First-principles data

rhombohedral Mn2GaCr3Se8 in No. 166 by r²SCAN + spin-orbit coupling -> magnetic anisotropy constant -0.16 MJ/m³, magnetic anisotropy energy -0.060 meV per magnetic atom
monoclinic Mg3Al14O24 in No. 8, interstitial hydrogen atom (H(i)), in the growth that favours it most by r²SCAN with HSE06 band edges (remark: further charges may be stable) -> formation energy with Fermi level at valence band top (charge +1) -2.80 eV, formation energy with Fermi level at valence band top (charge -1) 6.73 eV
monoclinic HfVTe4 in No. 12 by r²SCAN+rVV10 -> sizes of spin moments (with spin-orbit coupling, V) 1.79 μB
monoclinic niobium dioxide in No. 14 by r²SCAN + spin-orbit coupling (remark: The undoped crystal's own electrons and holes change the coefficient by 10 μV/K or more up to 10¹⁹ per cm³ at 600 K and up to 10²⁰ at 900 K, and the second set's often at heavier doping and lower temperature too. Those values, of which some even have their sign reversed, hang on the gap, and on giving electrons and holes the same relaxation time. r2SCAN usually makes a gap too narrow. HSE06 gives these bands a gap of 1.16 eV) -> undoped Seebeck coefficient with scattering by density of states (300 K) -631 μV/K, undoped Seebeck coefficient with scattering by density of states (600 K) -359 μV/K, undoped Seebeck coefficient with scattering by density of states (900 K) -266 μV/K
monoclinic Pr3Si2S8I in No. 15 by DFT (r2SCAN) (remark: without LO-TO splitting) -> highest zone-center phonon frequency 571 cm-1
film of orthorhombic As2O5(110) on tetragonal BaAl2Te4(100), fit 2 by r²SCAN+rVV10 -> work of separation 0.669 J/m², shortest distance across 1.75 Å, interface dipole 1.31 eV
MgZn4S5 in P3m1 by hybrid DFT (HSE06) -> electronic permittivity 4.81, refractive index 2.19, birefringence 0.004, reflectance below the gap 0.140, electronic polarisability 27.0 Å³ per formula unit
tetragonal HfMn4Pt15 in No. 123 by r²SCAN + spin-orbit coupling -> magnetic anisotropy constant -0.46 MJ/m³, magnetic anisotropy energy -0.22 meV per magnetic atom, spin magnetisation 0.72 T
AlB2-type YB2 in P6/mmm, Bi substituting for Y, 1 in 8 by DFT (r2SCAN) -> substitution energy 4.19 eV
melt-quenched amorphous (Ta2O5)0.321(Al2O3)0.172(ZrO2)0.269(HfO2)0.239 by r²SCAN+rVV10 (remark: a learned potential made the glass) -> harmonic heat capacity (100 K) 0.137 J/(g K), harmonic heat capacity (150 K) 0.208 J/(g K), harmonic heat capacity (200 K) 0.266 J/(g K), harmonic heat capacity (250 K) 0.311 J/(g K), harmonic heat capacity (300 K) 0.344 J/(g K), harmonic heat capacity (400 K) 0.389 J/(g K)
hexagonal Hf5In3P in No. 193 by DFT (r2SCAN) -> resistivity times mean free path along worst axis 39.8 ×10⁻¹⁶ Ω m²
Na6Be8O11 in P-1, (100) surface, ending in 2 Be over Be by DFT (r2SCAN) -> empty surface states below conduction bottom 0.42 eV, tensile surface stress averaged over directions -0.7 N/m
monoclinic Ba2CN2Br2 in No. 12 by DFT (r2SCAN) -> static dielectric constant 7.8
Gd2CCl in R-3m by DFT (r2SCAN) -> colour CIELAB (L*) 55, colour CIELAB (a*) 3, colour CIELAB (b*) -6, colour CIELAB (C*) 7
CaVO3 in C2/c by r²SCAN+U -> log moment slope with log volume 0.57, hydrostatic bulk modulus 182 GPa
monoclinic CoRhTe4 in No. 14 by DFT (r2SCAN) -> net magnetic moment 0.31 μB/atom
Li2CdSnBr6 in R3 by DFT (r2SCAN) -> volume 27.7 Å³/atom
tetragonal Ni5GeB in No. 123 by DFT (r2SCAN) -> states at the Fermi level 0.72 per eV per atom
Si2CGe in C2/m, (010) surface, 5.3 Å film by MVS -> density of states within about 0.2 eV of the Fermi level 0.258 states/eV per atom
monoclinic Sc6AsSe5 in No. 12 by r²SCAN with the coupling to phonons -> Sommerfeld coefficient γ in r2SCAN, with any correction for spin-orbit coupling 19.90 mJ/(mol K²)
cubic CoMn2S4 in No. 227 by r²SCAN + spin-orbit coupling -> spin magnetisation 0.48 T
orthorhombic Sc3Ti in No. 25 by DFT (r2SCAN) -> states at the Fermi level per eV per atom of its element (Sc 3d) 0.89, states at the Fermi level per eV per atom of its element (Ti 3d) 0.80
melt-quenched amorphous (Ta2O5)0.496(Lu2O3)0.185(SiO2)0.319 by r²SCAN+rVV10 (remark: a learned potential made the glass) -> electronic dielectric constant 3.74, static dielectric constant 14.7
monoclinic HfZr2C3 in No. 12 by DFT (r2SCAN) -> elastic constant (C46) 8.3 GPa
orthorhombic LaRhSi in No. 62 by DFT (r2SCAN) -> volume 19.5 Å³/atom
PtS2 in Pbca, sheet, 2 layers by vdW-DF-cx -> surface electron affinity 4.00 eV
LiNbCoAl in F-43m by DFT (PBEsol) -> hole mass (harmonic mean over directions) 0.358 m_e, shear modulus (Hill average) 99.72 GPa, Young's modulus (Hill average) 246.4 GPa, elastic constant C11 262.1 GPa, elastic constant C12 101.7 GPa
monoclinic Ba2NdRuO6 in No. 12 by DFT (r2SCAN) -> hole mass (normal to the bc plane) 2.3 m_e, hole mass (along c) 4.6 m_e, hole mass (along b) 4.6 m_e
BaNiIr2 in R-3m by hybrid DFT (HSE06) -> theoretical band gap 0.00 eV
triclinic V4O7F5 in No. 1 by r²SCAN+U -> electron density of states mass 5.8 m_e, effective density of conduction states at 300 K 3.5e+20 per cm³, distance to the next conduction band of its spin 0.12 eV, hole mass 38 m_e, hole density of states mass 20 m_e, effective density of valence states at 300 K 2.2e+21 per cm³
Cs2CuNbTe4 in Pca21 by DFT (r2SCAN) -> volume 41.3 Å³/atom
PdAgSn6 in R-3 by DFT (PBEsol) -> lowest optical phonon at the zone centre (negative if imaginary) 28.17 cm⁻¹